Calculations on Hg3S2Se (Cmc21) with Stillinger-Weber (force field) yield a conventional cell volume (24 atoms) of 626.0 Å³. With HSE06, we obtain for Mg2ZrO4 (C2/m) a conventional cell volume of 179.9 Å³, a number of formula units Z of 2 and a volume per atom of 12.85 Å³. Calculations on cubic Rb₂TeI₆ (rubidium hexaiodotellurate) (No. 225) with PET-OMat-S (machine-learned potential) yield a conventional cell volume of 1704 Å³ and a number of atoms in the cell of 36. With SevenNet-l3i5 (machine-learned potential), we obtain for tetragonal ZnSe (zinc selenide) (No. 87) a conventional cell volume of 451.5 Å³ and a number of formula units Z of 8. Calculations on orthorhombic HfAu₄Zn₃ (No. 65) with PBEsol yield a conventional cell volume of 259.0 Å³ and a number of atoms in the cell of 16. Calculations on monoclinic YP₅ (yttrium pentaphosphide) (No. 11) with r2SCAN+D3(BJ)-ATM yield a conventional cell volume of 241.6 Å³, a number of atoms in the cell of 12 and a volume per atom of 20.13 Å³. Calculations on hexagonal PdPb (No. 194) with r2SCAN yield a conventional cell volume (4 atoms) of 88.04 Å³ and a volume per atom of 22.01 Å³. With LDA, we obtain for tetragonal MnPt₉Au₂ (No. 123) a conventional cell volume of 178.3 Å³ and a number of atoms in the cell of 12. Calculations on Li2MnOS (I4/mmm) with r2SCAN yield a conventional cell volume of 489.2 Å³, a number of formula units Z of 8 and a volume per atom of 12.23 Å³. With SevenNet-0+D3(BJ) (machine-learned potential), we obtain for Sr2HfSnO6 (C2/m) a conventional cell volume of 271.9 Å³, a number of atoms in the cell of 20 and a volume per atom of 13.59 Å³. With PBEsol, we obtain for cubic GaAsO₄ (gallium arsenate) (No. 216) a conventional cell volume of 512.3 Å³ and a number of formula units Z of 4. Calculations on hexagonal Be₃TiN₃ (No. 194) with r2SCAN+rVV10 yield a conventional cell volume (14 atoms) of 105.7 Å³. Calculations on tetragonal Co₂Pd₄P (No. 123) with r2SCAN yield a conventional cell volume of 99.05 Å³ and a number of formula units Z of 1. With r2SCAN+rVV10, we obtain for monoclinic Cu₃Ag₆In₂ (No. 12) a conventional cell volume of 356.5 Å³ and a number of formula units Z of 2. Calculations on InAlSbAs (R3m) with PET-MAD-S 1.6+D3(BJ) (machine-learned potential) yield a conventional cell volume (hexagonal axes) of 341.2 Å³ and a number of formula units Z of 3. Calculations on triclinic Na₈Li₁₅F₂₃ (No. 2) with r2SCAN+rVV10 yield a conventional cell volume of 459.1 Å³, a number of atoms in the cell of 46 and a volume per atom of 9.980 Å³. With r2SCAN+D3(BJ), we obtain for trigonal WReSe₃Te (No. 156) a conventional cell volume (Z = 2) of 258.1 Å³. Calculations on rhombohedral CrMoCl₆ (No. 146) with r2SCAN+rVV10 yield a conventional cell volume (hexagonal axes, Z = 3) of 556.1 Å³ and a volume per atom of 23.17 Å³. With r2SCAN+rVV10, we obtain for SnCdTe2 (P3m1) a conventional cell volume (Z = 2) of 264.2 Å³. With SevenNet-0 (machine-learned potential), we obtain for NiGe4 (P4/nbm) a conventional cell volume of 175.4 Å³ and a number of formula units Z of 2. With r2SCAN+D3(BJ), we obtain for trigonal Ti₆Sc₂O (No. 164) a conventional cell volume of 150.1 Å³ and a number of atoms in the cell of 9. Calculations on Ga2Al4NAs5 (P3m1) with PBEsol yield a conventional cell volume of 250.3 Å³ and a number of formula units Z of 1. With SevenNet-l3i5 (machine-learned potential), we obtain for orthorhombic TiHf₂NbO₈ (No. 35) a conventional cell volume (Z = 2) of 291.9 Å³ and a volume per atom of 12.16 Å³. Calculations on cubic SiSn (No. 225) with r2SCAN yield a conventional cell volume of 177.2 Å³ and a number of formula units Z of 4. Calculations on tetragonal Sr₂Fe₄GeP₃ (No. 99) with r2SCAN yield a conventional cell volume (10 atoms) of 181.9 Å³. Calculations on Ni (nickel) with PBE yield a conventional cell volume of 43.49 Å³, a number of atoms in the cell of 4 and a volume per atom of 10.87 Å³. With r2SCAN0, we obtain for cubic Cs₂LiYF₆ (No. 225) a conventional cell volume of 673.6 Å³ and a number of formula units Z of 4. Calculations on tetragonal CoFe (No. 123) with PBEsol yield a conventional cell volume (6 atoms) of 64.62 Å³. Calculations on orthorhombic Ba₃SiCl₂ (No. 71) with PBEsol yield a conventional cell volume (Z = 2) of 408.7 Å³. Calculations on monoclinic ZrTiGe₂Si₂ (No. 5) with PBEsol yield a conventional cell volume of 190.1 Å³, a number of formula units Z of 2 and a volume per atom of 15.84 Å³. With PET-MAD-S 1.6 (machine-learned potential), we obtain for MgHfN2 (Pnma) a conventional cell volume (16 atoms) of 207.9 Å³. With PBEsol, we obtain for trigonal Sn₂Ge₃C (No. 156) a conventional cell volume of 133.6 Å³, a number of atoms in the cell of 6 and a volume per atom of 22.26 Å³.